First-principles data

## rock-salt ScSe (space group Fm-3m)
LDA results
dimensionless spin-fluctuation-mediated repulsion μₛ: 0.14